Calculated properties

r2SCAN meta-GGA run on Mg3Rh7P4 (space group C2/m) finished: calculated band gap = 0.00 eV
r²SCAN+U run on Ag2NiSnF8 (space group P2/m) finished: field gradient Vzz (Ag) = -5.91 ×10²¹ V/m², field gradient's asymmetry (Ag) = 0.50, field gradient Vzz (Ni) = -12.2 ×10²¹ V/m², field gradient's asymmetry (Ni) = 0.03, quadrupole coupling size (Ni) = 47.8 MHz, highest NQR line (Ni) = 23.9 MHz
r2SCAN meta-GGA run on PdCuSn2 (space group P21/m) finished: permittivity at 633 nm (ε1) = -15, permittivity at 633 nm (ε2) = 19
r²SCAN+rVV10 run on C14H8Cl4K2O5 (space group No. 15) finished: bulk modulus = 18 GPa
r²SCAN+rVV10 run on orthorhombic YGe3(021) on top of cubic SiGe(110) (remark: this method failed a lab check: work of separation) finished: work of separation = 1.77 J/m²
r2SCAN meta-GGA run on MoIr5 (space group No. 189) finished: plasma frequency = 5.42 eV, rms Fermi velocity = 4.86 ×10⁵ m/s, resistivity times mean free path = 8.97 ×10⁻¹⁶ Ω m², lowest plasma frequency = 4.57 eV, highest plasma frequency = 6.81 eV, resistivity times mean free path along best axis = 5.39 ×10⁻¹⁶ Ω m²
HSE06 hybrid DFT run on dimolybdenum carbide (space group No. 162), Mo 3d5/2 photoelectron line finished: binding energy from the Fermi level = 227.13 eV
r2SCAN meta-GGA run on TiRuAl2 (space group No. 216), at 8 gigapascals finished: lattice constant a = 6.033 Å, density = 6.139 g/cm³, mean distance to the nearest neighbour = 2.612 Å, shortest distance from Ru to its first shell of neighbours = 2.612 Å, longest distance from Ru to its first shell of neighbours = 2.612 Å, change in volume = -4.104 %
r²SCAN+rVV10 run on MgIn2SnAs4 (space group No. 121) finished: mean phonon frequency (Mg) = 247 cm-1, mean phonon frequency (In) = 120 cm-1, mean phonon frequency (Sn) = 135 cm-1, mean phonon frequency (As) = 167 cm-1
r²SCAN+rVV10 run on PtBi2Te (space group No. 166) finished: formation energy = -0.18 eV/atom
r²SCAN with HSE06 band edges run on AgCuGa2O4 (space group P-6m2), Ga vacancy (remark: further charges may be stable) finished: unpaired electrons (charge -2) = 1, unpaired electrons (charge -3) = 0.00
r²SCAN+rVV10 run on C10H16N2O3S4 (space group No. 15) finished: electron effective mass = 9.30 m_e
r²SCAN + SOC run on Ti5CoSb2 (space group No. 140) finished: orbital moments (spins along c, Co) = 0.038 μB, orbital moments (spins along a, Co) = 0.030 μB
r²SCAN+rVV10 run on amorphous Hf52Al40La8 oxide (remark: a learned potential made the glass) finished: density = 7.151 g/cm³, Young's modulus = 149.349 GPa, mean coordination of the cations = 5.895, mean bond length = 2.062 Å, formation energy = -3.548 eV/atom
r2SCAN meta-GGA run on Cd8S3SeTe4 (space group P3m1) (remark: without LO-TO splitting) finished: highest zone-center phonon = 283 cm-1
r²SCAN with HSE06 band edges run on Ca3Al2As4 (space group No. 15), point defect La_Ca, at (0.12, 0.37, 0.98), Wyckoff 8f, defect E_form minimized over allowed chemical potentials (remark: further charges may be stable) finished: formation energy with Fermi level at valence band top (charge +1) = -0.17 eV